DFT results

Q: What does r²SCAN give for Ca$_3$Al$_2$P$_4$ in No. 58?
A: The ratio of bulk to shear moduli (K/G) is 1.46, the longitudinal wave velocity is 6.65 km/s, the shear-wave speed c$_s$ is 3.98 km/s, the average sound velocity is 4.40 km/s, the θ$_{Debye}$ is 466 K and the lower limit of lattice thermal conductivity is 1.0 W/(m K).

Task: estimate the r²SCAN result for the (100) face of LiInTe$_2$ (lithium indium telluride) in No. 33.
Answer: surface formation energy 0.33 J/m2

Q: What does r²SCAN give for Sc4HfAl3 in P4/mmm?
A: The calculated VBM–CBM gap is 0.00 eV.

Q: What does r²SCAN give for α′H-dicalcium silicate?
A: The formation energy relative to the convex hull is 40 meV/atom, the cohesive energy is 6.17 eV per atom and the theoretical density is 3.15 g/cm3.
Experiment gives it a density of 2.969 g/cm³ (olivine, X-ray cell).

Q: What does HSE give for TlPF$_4$ in No. 5?
A: The calculated VBM–CBM gap is 5.26 eV.

Q: What does r²SCAN give for HfTi$_2$ZnN in No. 123?
A: The volume-normalised absorption cross-section of a small spherical particle in water over 400–700 nm is 12 μm²/μm³ and the volume-normalised absorption cross-section of a small spherical particle in water over 700–1350 nm is 4.8 μm²/μm³.

Task: estimate the r2SCAN+rVV10 with HSE06 band edges result for the LiCoO2 (0001) (R-3m)/WSe2 (0001) (P6_3/mmc) interface.
Answer: hole barrier from LiCoO$_2$ into WSe$_2$ -0.539 eV and electron barrier from WSe$_2$ into LiCoO$_2$ 2.30 eV

Task: estimate the HSE result for the (110) face of Hf$_8$C$_2$N$_3$ in No. 12 (film thickness 11.0 Å) (remark: doubtful: it includes the strain energy of another functional's geometry).
Answer: surface formation energy 2.34 J/m2

Task: estimate the r²SCAN result for RbSeO$_2$Cl in No. 11.
Answer: density of states effective mass for electrons 3.4 m_e, effective density of states in the conduction band at 300 K 1.6e+20 cm⁻³, gap to the next-higher conduction band 0.01 eV, hole effective mass 1.1 m_e, m$_{dh}$* 4.1 m_e and effective DOS N$_v$ (T = 300 K) 2.1e+20 cm⁻³

Task: estimate the r²SCAN result for KB$_3$SeO$_7$ in No. 14.
Answer: highest longitudinal-optic (LO) polar mode frequency 1538 cm⁻¹

Q: What does r²SCAN give for the (001) face of LiPd$_2$Tl in No. 139 (terminated by a half-occupied layer of LiTl, with 2 Pd beneath)?
A: The electron work function is 3.59 eV.

Task: estimate the r²SCAN result for Sn at infinite dilution in Rh$_2$Al$_5$ in No. 194 (remark: it replaces Al).
Answer: enthalpy of solution at saturation 0.90 eV and solute misfit volume 6.2 Å³ per solute atom

Task: estimate the r²SCAN result for CaPt$_2$Si$_2$ in No. 139.
Answer: product of resistivity and electron mean free path along the least favourable axis 25.9 ×10⁻¹⁶ Ω m²

Q: What does r²SCAN give for the (100) face of Zr$_8$Sn in No. 139 (Zr$_2$Sn-terminated, with 3 Zr beneath and, on the other side, terminated by 3 Zr, with 3 Zr beneath)?
A: The average surface energy is 1.74 J/m2 and the mean direction-averaged surface stress (tensile positive) is 1.7 N/m.

Q: What does GGA-PBEsol give for Fe$_{13}$Ga$_3$ in No. 38 (pressurized to 2.5 GPa)?
A: The net magnetization is 1.72 Bohr magnetons per atom.

Q: What does r2SCAN+rVV10 shifted to the HSE06 gap give for Ba$_2$MgIn$_2$As$_4$ in No. 12?
A: The calculated optical absorption onset relative to E$_g$ is 0.79 eV, the E$_{onset}$ (direct absorption, α = 10/μm) is 2.06 eV, the direct-transition absorption coefficient α(589 nm) is 10 per μm and the limiting efficiency of a 0.5-micrometre-thick solar cell based on the direct absorption spectrum is 10.2 %.

Q: What does r2SCAN+rVV10 give for Sn$_2$Se$_3$ (tin sesquiselenide) in No. 9?
A: The stiffness coefficient c$_{46}$ is 2.7 GPa.

Task: estimate the r²SCAN result for FeAsP in No. 14 (T/K = 300).
Answer: cubic anharmonicity of the forces at classical thermal amplitudes as a percentage of the harmonic term 11, percentage share of four-phonon interactions in the scattering of heat-conducting phonons 3 and coherence contribution to lattice thermal conductivity in percent 0.00

Q: What does r²SCAN give for Zr$_6$GaBi in No. 200?
A: The ω$_p$ is 3.47 eV, the RMS Fermi velocity is 3.43 ×10⁵ m/s, the ρ$_0$ × λ is 14.7 ×10⁻¹⁶ Ω m² and the spin polarization of the current is 23 %.

Q: What does rVV10 give for Bi$_2$Sb$_2$S$_3$Te$_3$ in No. 166?
A: The stiffness matrix element C44 is 23.34 GPa and the Poisson's ratio (Voigt–Reuss–Hill average) is 0.263.

Q: What does the Boltzmann equation for a metal (on r2SCAN's electron-phonon coupling, with PBEsol's spin-orbit correction) give for WMo in Cmmm?
A: The r2SCAN electron mean free path at 300 K, including any spin-orbit correction is 15.6 nm, the phonon contribution to the electrical resistivity at 300 K at the r2SCAN level, with any spin-orbit coupling (SOC) correction included is 5.70 μΩ cm, the r2SCAN resistivity of a square wire of width 8 nm at 300 K, including any spin-orbit correction is 15.3 μΩ cm, the Drude relaxation time at 300 K (r2SCAN, with any spin-orbit correction) is 14.9 fs, the ρ$_{max}$/ρ$_{min}$ over crystal directions is 1.01 and the phonon-limited resistivity along the most conductive direction at 300 K is 5.68 μΩ cm.

Task: estimate the r2SCAN+rVV10 result for P63/mmc Ru(10-11) on Pnnm CuSe2(010).
Answer: work of separation 3.03 J/m2, shortest film–substrate distance 2.35 angstrom and CPD -0.0940 eV

Q: What does r²SCAN give for HfNiSi in No. 62?
A: The formation enthalpy is -0.91 eV per atom.

Q: What does r²SCAN give for Hf$_2$Zr$_4$C$_3$P$_3$ in No. 15?
A: The Bader volume averaged over Hf sites is 12.4 Å^3, the Bader volume averaged over Zr sites is 12.5 Å^3, the Bader volume averaged over C sites is 15.5 Å^3 and the Bader volume averaged over P sites is 22.1 Å^3.